{"compound": "HgSnSe", "space_group": "#67", "system": "under biaxial strain of -2% in the (001) plane", "method": "HSE06", "density of states within about 0.2 eV of the Fermi energy [states/eV per atom]": 0.108}
{"compound": "Fe7Pd", "space_group": "R-3m", "method": "AM05", "density of states within about 0.2 eV of the Fermi energy [states/eV per atom]": 0.778, "spin polarization P close to the Fermi level [%]": -50.49, "maximum site-projected spin moment [μ_B]": 2.780}
{"compound": "ordered Zn0.5Cd0.5Te0.5Se0.5", "space_group": "#123", "method": "MS-B86bl", "density of states within about 0.2 eV of the Fermi energy [states/eV per atom]": 0.388, "Fermi velocity averaged over the Fermi surface [10⁵ m/s]": 4.863}
{"compound": "Au4Ag4Cd", "space_group": "#139", "method": "OFR2", "density of states within about 0.2 eV of the Fermi energy [states/eV per atom]": 0.279}